DFT results

## Sr2CuO2F2 (I4/mmm)
r2SCAN+U results
mean Bader atomic volume of strontium: 16.7 Å3
mean Bader atomic volume of copper: 9.2 Å3
mean Bader atomic volume of oxygen: 12.0 Å3
mean Bader atomic volume of fluorine: 16.3 Å3

## TaPd$_{5}$Cu$_{2}$ (I4/mmm)
r2SCAN results
mean Bader atomic volume of tantalum: 12.8 Å3
mean Bader atomic volume of palladium: 15.6 Å3
mean Bader atomic volume of copper: 11.4 Å3

## Ba$_{8}$RhPd$_{5}$ (I$\bar{4}$)
r2SCAN results
mean Bader atomic volume of barium: 29.5 Å3
mean Bader atomic volume of rhodium: 37.8 Å3
mean Bader atomic volume of palladium: 37.9 Å3

## ScHfNi$_{2}$Al$_{4}$ (Amm2)
r2SCAN results
mean Bader atomic volume of scandium: 11.3 Å3
mean Bader atomic volume of hafnium: 15.6 Å3
mean Bader atomic volume of nickel: 25.6 Å3
mean Bader atomic volume of aluminum: 11.4 Å3

## Y$_{2}$IrGa (P2$_{1}$/m)
r2SCAN results
mean Bader atomic volume of yttrium: 16.4 Å3
mean Bader atomic volume of iridium: 32.1 Å3
mean Bader atomic volume of gallium: 25.2 Å3

## C$_{14}$H$_{10}$BrN$_{3}$O$_{3}$ (P1)
r2SCAN+rVV10 results
mean Bader atomic volume of carbon: 10.2 Å3
mean Bader atomic volume of hydrogen: 5.9 Å3
mean Bader atomic volume of oxygen: 16.4 Å3
mean Bader atomic volume of nitrogen: 11.5 Å3
mean Bader atomic volume of bromine: 37.0 Å3

## Zr$_{6}$Co$_{5}$Ru (Cmmm)
r2SCAN results
mean Bader atomic volume of zirconium: 14.2 Å3
mean Bader atomic volume of cobalt: 18.4 Å3
mean Bader atomic volume of ruthenium: 23.0 Å3

## CoRh$_{2}$IrO$_{8}$ (P2/m)
r2SCAN+U results
mean Bader atomic volume of cobalt: 7.3 Å3
mean Bader atomic volume of rhodium: 10.6 Å3
mean Bader atomic volume of iridium: 11.2 Å3
mean Bader atomic volume of oxygen: 10.1 Å3

## C$_{17}$H$_{12}$ClNO$_{2}$ (P$\bar{1}$)
r2SCAN+rVV10 results
mean Bader atomic volume of carbon: 10.0 Å3
mean Bader atomic volume of hydrogen: 5.8 Å3
mean Bader atomic volume of oxygen: 15.7 Å3
mean Bader atomic volume of nitrogen: 12.3 Å3
mean Bader atomic volume of chlorine: 31.0 Å3

## Y$_{2}$W$_{4}$Al$_{3}$C$_{3}$ (C2/c)
r2SCAN results
mean Bader atomic volume of yttrium: 14.2 Å3
mean Bader atomic volume of tungsten: 17.8 Å3
mean Bader atomic volume of aluminum: 15.8 Å3
mean Bader atomic volume of carbon: 10.8 Å3

## SrLa$_{3}$Al$_{8}$ (R3m)
r2SCAN results
mean Bader atomic volume of strontium: 18.7 Å3
mean Bader atomic volume of lanthanum: 24.0 Å3
mean Bader atomic volume of aluminum: 22.5 Å3

## Pr(NO$_{3}$)(OH)$_{2}$ (P2$_{1}$)
r2SCAN+rVV10 results
mean Bader atomic volume of praseodymium: 16.6 Å3
mean Bader atomic volume of nitrogen: 5.2 Å3
mean Bader atomic volume of hydrogen: 2.0 Å3
mean Bader atomic volume of oxygen: 13.6 Å3